Calculated properties

Compound & Space group & Method & Free-carrier plasma frequency [eV] & Fermi velocity v_F (rms) [×10⁵ m/s] & Product of electrical resistivity ρ and carrier mean free path λ [×10⁻¹⁶ Ω m²] & Lowest plasma frequency ω_p [eV] & Largest principal plasma frequency [eV] & Best-axis ρλ [×10⁻¹⁶ Ω m²] \\
\hline
V8TaHf3 & P3m1, #156 & DFT (r2SCAN) & 2.08 & 1.49 & 19.9 & 1.62 & 2.28 & 17.0 \\
Ga5CoSr & P4/mmm, #123 & DFT (r2SCAN) & 4.49 & 6.48 & 16.7 & 3.52 & 4.90 & 14.0 \\
Y2LaCaAs4 & P2/m, #10 & r2SCAN+rVV10 & 2.77 & 4.01 & 28.0 & 2.54 & 2.91 & 25.6 \\
AgPd6Ti & P4/mmm, #123 & DFT (r2SCAN) & 4.30 & 3.81 & 11.8 & 4.01 & 4.44 & 11.8 \\
Au2LaBa & P4/mmm, #123 & DFT (r2SCAN) & 4.45 & 4.85 & 12.9 & 4.23 & 4.56 & 12.4 \\
Au3PtHf2 & P4mm, #99 & DFT (r2SCAN) & 3.62 & 6.41 & 24.6 & 1.30 & 4.34 & 17.2 \\
Mo2W & I4/mmm, #139 & DFT (r2SCAN) & 7.73 & 8.61 & 7.46 & 7.61 & 7.97 & 6.79 \\
Cu4Ag3 & C2/m & DFT (r2SCAN) & 8.15 & 11.3 & 8.61 & 7.99 & 8.30 & 8.24 \\
In5PdTi4 & P4/mmm, #123 & DFT (r2SCAN) & 2.86 & 3.29 & 21.1 & 1.92 & 3.23 & 17.0 \\
Ga3Ir2RhTi3 & P-62m, #189 & DFT (r2SCAN) & 1.29 & 2.68 & 82.6 & 1.03 & 1.41 & 71.8 \\
RhNi3Y2As4 & P-4m2, #115 & DFT (r2SCAN) & 3.48 & 4.18 & 19.1 & 2.79 & 3.78 & 15.2 \\
Rh5Mn3 & Amm2, #38 & DFT (r2SCAN) & 3.56 & 2.39 & 10.8 & 3.21 & 4.03 & 8.81 \\